Ca2Sb2Te5 [P-3m1]
functional: r²SCAN+rVV10
B_0: 34 GPa

Ir5Co [Cmmm]
functional: r²SCAN
3d-projected local density of states at the Fermi level per eV per cobalt atom: 0.72
5d-projected local density of states at the Fermi level per eV per iridium atom: 0.75

RbNa3Li12Si4O16 [I4/m], at 600 K
functional: r²SCAN
median mean free path (MFP) of heat-conducting phonons: 12 nm
median group speed of heat-conducting phonon modes: 3.6 km s⁻¹
median phonon lifetime (heat-carrying modes): 3.0 ps

PbCoHBP2O9 [P-1]
functional: HSE
calculated band gap: 4.96 eV

CaMgSe2 [R-3m], interstitial Se, in the growth that favours it most
functional: r²SCAN with HSE06 band edges
energy of formation for net charge +2 with the electron chemical potential at the VBM: 1.53 eV
energy of formation for net charge +1 with the electron chemical potential at the VBM: 1.86 eV
energy of formation for net charge 0 with the electron chemical potential at the VBM: 2.40 eV
energy of formation for net charge -1 with the electron chemical potential at the VBM: 5.26 eV
energy of formation for net charge -2 with the electron chemical potential at the VBM: 8.34 eV

CuLuO3 [Pnma]
functional: HSE
electronic dielectric constant: 6.29
refr. index: 2.51
birefringence Δn: 0.381
optical reflectivity at photon energies below E_g: 0.185
electronic polarizability volume: 8.24 Å³ per formula unit

Pnma GeSe(100) on Pnma MgB4(100)
functional: r²SCAN+rVV10
work of interfacial separation: 0.688 J m-2
minimum atom–atom distance between film and substrate: 2.35 Å

InFeTeO6 [P42nm]
functional: r²SCAN+U
per-axis rms displacement of Fe atoms from equilibrium at 0 K: 0.039 Å
per-axis rms displacement of In atoms from equilibrium at 0 K: 0.032 Å
per-axis rms displacement of Te atoms from equilibrium at 0 K: 0.027 Å
per-axis rms displacement of O atoms from equilibrium at 0 K: 0.054 Å